{"formula": "LuGa8V7O24", "sg": "P-3m1, trigonal", "xc": "r²SCAN+U", "cell volume V (40 atoms) [Å³]": 420.8}
{"formula": "TaWS3Te", "sg": "P3m1", "xc": "optB88-vdW", "cell volume V (Z = 1) [Å³]": 126.1}
{"formula": "Sb3O7F", "sg": "Cmmm, orthorhombic", "xc": "PET-OMat-S (machine-learned potential)", "cell volume V [Å³]": 273.6, "number of formula units Z": 2, "volume per atom [Å³]": 12.44}
{"formula": "zirconium titanate (ZrTiO4)", "sg": "P21/m, monoclinic", "xc": "PBE", "cell volume V (12 atoms) [Å³]": 134.2}